Simulation summary

| Crystal | Space group | Functional | Remark | Result |
|---|---|---|---|---|
| CrCdTlBr6 | P312 | mTASK | another spin order may be lower | net magnetic moment 3.00 μB per formula unit |
| Be4CoSi | F-43m | PBEsol | - | magnetic moment 0.00 μB per formula unit |
| Rh2USi2 | I4/mmm | optB86b-vdW | - | magnetic moment per formula unit 0.00 μB |
| InCoPdSc | F-43m | HSE06 | other calculations of this phase find no net moment | net moment 1.35 μB per formula unit |
| InCoMn2 | F-43m | r²SCAN+rVV10 | not the ground state | net moment 8.27 μB/formula unit |
| VSnF5 | Immm | r²SCAN+U | - | magnetic moment per formula unit 0.00 μB |
| Mo5Nb3 | P4/mmm | r²SCAN | - | total magnetic moment 0.00 μB/formula unit |
| AlNiSi2P4 | I-42m | r²SCAN | - | net magnetic moment 0.00 μB/formula unit |
| Ta16Au3Ge3C8 | Imm2 | r²SCAN | - | net magnetic moment 0.00 μB per formula unit |
| RhCaH3 | Pm-3m | PBEsol | - | net magnetic moment 0.00 μB per formula unit |
| Rh2Fe4Y3Si6 | I4/mmm | r²SCAN | - | total magnetic moment per formula unit 10.09 μB |
| VNbO2F6 | Amm2 | r²SCAN+rVV10 | - | magnetic moment per formula unit 0.00 μB |
| SrRuSbF | P4/nmm | r²SCAN | - | magnetic moment 0.00 μB per formula unit |
| HfCrSi | Pnma | r²SCAN | - | magnetic moment 0.00 μB per formula unit |
| Ba2N2H4S | C2/m | r²SCAN | - | total magnetic moment 0.00 μB per formula unit |
| Y2SiP | Cmcm | r²SCAN+rVV10 | - | magnetic moment per formula unit 0.00 μB |
| Gd2MoO12Se3 | P-1 | r²SCAN | - | magnetic moment 0.00 μB/formula unit |
| KHPO3F | P21 | r²SCAN+rVV10 | - | magnetic moment 0.00 μB/formula unit |
| Hf2Zr2Mn6InGa | P2 | r²SCAN | - | net magnetic moment 0.02 μB/formula unit |
| KRbFrAs | F-43m | r²SCAN | - | magnetic moment 0.00 μB per formula unit |
| Ta2CSe2 | P-3m1 | r²SCAN+rVV10 | - | magnetic moment 0.00 μB per formula unit |
| AgBa2C | Cmce | r²SCAN | - | total spin moment per formula unit 0.00 μB |
| InPb2Br5 | I4/mcm | r²SCAN+rVV10 | - | net moment 0.00 μB/formula unit |
| Al2CdGeN4 | I-4 | r²SCANh | - | magnetic moment per formula unit 0.00 μB |